r²SCAN run on YB3C3 (R-3c) finished: magnetic moment = 0.00 μ_B/atom